Computed values

Task: estimate the Boltzmann equation in the hybrid HSE06, with In's mass set to 45 result for In2Si2O7 in C2/m (temperature: 300, grain: 20, mass of: In, mass: 45.0).
Answer: mean lattice thermal conductivity at 300 K by the Boltzmann equation in HSE06, with one element's mass changed 10.82 W/(m K), lattice thermal conductivity in its best direction at 300 K by the Boltzmann equation in HSE06, with one element's mass changed 12.55 W/(m K), lattice thermal conductivity in its worst direction at 300 K by the Boltzmann equation in HSE06, with one element's mass changed 9.68 W/(m K), ratio of the best direction's lattice thermal conductivity to the worst's at 300 K by the Boltzmann equation in HSE06, with one element's mass changed 1.30, mean lattice thermal conductivity with one isotope of each element at 300 K by the Boltzmann equation in HSE06, with one element's mass changed 10.84 W/(m K) and mean width of the phonons, as a share of their frequency, at 300 K by the Boltzmann equation in HSE06, with one element's mass changed 1.77 %